Crystal, Symmetry, Case, Theory, Remark, Result
NiAuF₆, #15, -, r2SCAN+U, -, magnetization 0.12 T
BaAu2SnTe4, I222, -, PET-OMat-S (machine-learned potential), without LO-TO splitting, highest Γ-point phonon frequency 177 1/cm
TaSn, P213, -, r2SCAN, -, ratio of absorption cross-section to particle volume for a small sphere suspended in water at wavelengths of 400 to 700 nm 13 μm²/μm³; ratio of absorption cross-section to particle volume for a small sphere suspended in water at wavelengths of 700 to 1350 nm 5.5 μm²/μm³
Hf₃Te₂, #139, uniaxially strained by +3% along [100], SCAN+rVV10, -, V/N 25 A^3/atom